When Ga₂S₂Se in Imm2 is calculated with MACE-MPA-0+D3(BJ) (machine-learned potential), the unit-cell volume is 226.7 Å³, the number of formula units Z is 2 and the volume per atom is 22.67 Å³.
When InGa₂Bi₃ in P2/m is calculated with MACE-MPA-0 (machine-learned potential) (remark: doubtful), the cell volume V (Z = 1) is 165.7 Å³.